DFT results

r2SCAN meta-GGA run on BaUO2Br5F (P1) finished: unit cell volume (10 atoms) = 321.6 Å³, volume per atom = 32.16 Å³
DFT (PBEsol) run on titanium silicide TiSi (Cmmm) finished: volume of the unit cell (Z = 2) = 56.43 Å³
rVV10 run on Au-Sn-Bi compound AuSnBi (F-43m) finished: cell volume V = 344.9 Å³, number of atoms in the cell = 12
DFT (PBEsol) run on WTaGeSi3 (Cm) finished: unit-cell volume = 171.4 Å³, number of atoms in the cell = 12
PET-MAD-S 1.6 (machine-learned potential) run on InGa2AsBi2 (I-4m2) finished: unit-cell volume = 369.3 Å³, number of atoms in the cell = 12
DFT (PBEsol) run on Mg2Cd2ZnS3Se2 (P1) finished: volume of the conventional unit cell = 239.4 Å³, number of formula units Z = 1
r2SCAN meta-GGA run on BaMg(PO4)F (P21/c) finished: unit cell volume (Z = 4) = 482.6 Å³
SOGGA run on ScMo5 (P4/mmm) finished: unit cell volume (Z = 1) = 95.65 Å³
RPBE run on yttrium manganese silicide YMnSi (P4/nmm) finished: cell volume V (6 atoms) = 113.1 Å³
MACE-MPA-0 (machine-learned potential) run on GdTlSeTe (R3m) finished: cell volume (hexagonal axes, 12 atoms) = 398.0 Å³
r2SCAN meta-GGA run on NdBN (Cmcm) finished: unit cell volume = 161.0 Å³, number of formula units Z = 4
BLYP run on Zr-Ag-Al compound ZrAgAl (P-6m2) finished: volume of the unit cell = 59.45 Å³, number of formula units Z = 1